Calculated properties

## YTlGeCl6 (No. 149)
SevenNet-l3i5 (machine-learned potential) results
elastic stiffness constant C44: 5.10 GPa
isotropic Poisson ratio (VRH): 0.429
isotropic aggregate V_P: 2.437 km s⁻¹
v_t (polycrystal): 0.859 km s⁻¹
Debye temperature from elastic constants: 90.87 K

## Pd2Ge (No. 129), under biaxial strain of -1.2% in the (001) plane
SG4 results
V/N: 14.9 A^3/atom

## BaMgSbH (No. 129)
PET-OMat-S (machine-learned potential) results
bulk modulus B: 29 GPa

## Ta3Pd3Te14 (No. 11)
r²SCAN+rVV10 results
ρ: 8.04 g/cc
energy relative to competing phases: 0 meV/atom
cohesive energy (E_coh): 4.04 eV/atom
DOS(E_F): 0.34 per eV per atom

## C13H12ClCuN9S (No. 36)
r²SCAN+rVV10 results
hole effective density of states (Nv) at 300 K: 4.8e+20 per cm³
VB1–VB2 splitting in the spin channel of the VBM: 0.00 eV
splitting between the highest spin-up and highest spin-down valence states: 0.10 eV

## YWN3 (No. 15), 2.5 GPa
DD-r²SCANH results
calculated VBM–CBM gap: 3.65 eV

## AgMg(SO4)2 (No. 2)
r2SCAN results
enthalpy of formation: -1.51 eV/atom

## La2YInO6 (No. 14), mobile holes (h⁺)
HSE06+SOC results
S (900 K, doping 1e+18 cm⁻³): 821 uV/K
S (900 K, doping 1e+19 cm⁻³): 622 uV/K
S (900 K, doping 1e+20 cm⁻³): 425 uV/K
S (900 K, doping 1e+21 cm⁻³): 232 uV/K

## LiBaB3S6 (No. 9)
r2SCAN results
static dielectric constant: 6.7

## V2AuC (No. 166)
r2SCAN results
mean Bader basin volume V_Bader of V: 9.1 Å^3
mean Bader basin volume V_Bader of Au: 20.8 Å^3
mean Bader basin volume V_Bader of C: 10.6 Å^3

## Rb3LaPu2O9 (No. 156)
r2SCAN results
average electron effective mass: 22.00 m₀

## thortveitite-type magnesium pyroarsenate, (110) facet, 2 O termination above Mg, from the bulk band edges
HSE06 results
conduction band minimum below the vacuum level: 3.41 eV

## Zn2Sn2AsP3 (No. 5), free carriers (electrons)
HSE06+SOC results
peak τ-scaled power factor σS²/τ at 300 K under the constraint abs(S) ≥ 100 μV K⁻¹: 1.2 ×10¹⁰ W/(m K² s)
peak τ-scaled power factor σS²/τ at 600 K under the constraint abs(S) ≥ 100 μV K⁻¹: 55 ×10¹⁰ W/(m K² s)

## CaSc2HfO6 (No. 148)
PBEsol results
remark: without LO-TO splitting
highest phonon wavenumber at q = 0 (without LO–TO splitting): 633 cm^-1

## FeCo2Ni9 (No. 123), 2 GPa
PBEsol results
lattice parameter along the a axis: 3.459 Å
unit cell dimension c: 10.38 Å
ρ: 9.385 g/cc
average nearest-neighbor distance ⟨d_NN⟩: 2.441 Å
minimum distance from Co to its nearest neighbors: 2.436 Å
distance from cobalt to the furthest atom in its first coordination sphere: 2.449 Å

## manganese bismuth telluride (No. 166)
PBE results
remark: the highest polar mode's
Γ-point TO mode frequency: 145 cm^-1

## La2NTe (No. 66)
r²SCAN+rVV10 shifted to the HSE06 gap results
calculated onset–gap separation (E_onset − E_gap): 0.28 eV
photon energy hν at the 10 per micron onset of direct absorption: 1.29 eV
direct optical absorption coefficient α at λ = 589 nm: 13 per μm
ideal PCE at 0.5 μm absorber thickness (direct transitions only): 8.8 %

## La3As2S (No. 71)
HSE06 results
lowest zone-center optical phonon frequency (negative if imaginary): 94.93 cm^-1

## CoInSi (P21/m)
PBEsol results
remark: without LO-TO splitting
highest phonon wavenumber at q = 0 (without LO–TO splitting): 408 cm^-1

## Na4ThSe4 (No. 12)
r²SCAN+rVV10 results
calculated VBM–CBM gap: 2.56 eV

## DyCrTeO6 (No. 163), 300 K
r²SCAN+U results
lattice thermal conductivity κ_L: 12 W/(m·K)
k_L (no isotope scattering): 12 W/(m·K)
κ_L at 100 nm grain size: 7.1 W/(m·K)
lattice component of thermal diffusivity: 4.7 mm²/s
constant-volume volumetric heat capacity ρc_v: 2.47 MJ/(m³ K)
anharmonic linewidth/frequency (heat-capacity-weighted, %): 0.77

## RaAmF5 (No. 15)
r2SCAN results
V/N: 16.8 A^3/atom

## Ba16Zr7WO32 (P4/mmm)
r²SCAN0 results
remark: the magnetic order is undecided
net magnetic moment μ: 0.04 μ_B/atom

## NaCo2F5 (Cmcm)
r²SCAN+U results
minimum Co–F interatomic distance: 2.00 Å
minimum Na–F interatomic distance: 2.22 Å

## RhCu (P4/mmm)
r2SCAN results
average DOS within approximately ±0.2 eV of the Fermi level: 1.008 states/eV per atom
average Fermi velocity: 3.897 10⁵ m/s
DOS spin polarization near E_F: -48.30 %
largest on-site spin moment: 0.860 μB
polarization-averaged intraband plasma energy: 6.875 eV
bare in-plane plasma frequency ω_p,ab: 7.204 eV

## Al2SiO5 (No. 58)
PBEsol results
one-third of the trace of the high-frequency dielectric tensor: 2.832
zero-frequency electronic refractive index (directional average): 1.683
experimental value: refractive index = 1.64 (andalusite, approximate average index)

## FeSnOS (No. 129), (001) facet, Fe termination above 2 O and, on the other side, Sn termination above S
r2SCAN results
mean specific surface energy: 0.20 J/m²
average tensile surface stress (τ_11 + τ_22)/2: 0.5 N/m

## Ce4PuN5 (No. 139)
r2SCAN results
saturation magnetisation μ_0M_s: 0.55 T
degree of spin polarisation at the Fermi energy: 63 %

## film of ZnAl2O4(110) on Ba2CaWO6(112)
r²SCAN+rVV10 with HSE06 band edges results
valence band step from the substrate to the film: -0.391 eV
conduction band step from the substrate to the film: 1.40 eV

## Sm4O4Se3 (Amm2), at 600 K
r2SCAN results
50% thermal conductivity accumulation frequency: 55 cm^-1
90% thermal conductivity accumulation frequency: 334 cm^-1

## CaAgIn4 (No. 63)
r2SCAN results
bulk modulus B: 51 GPa

## CuAlSn2 (No. 4)
r2SCAN results
V/N: 24.2 A^3/atom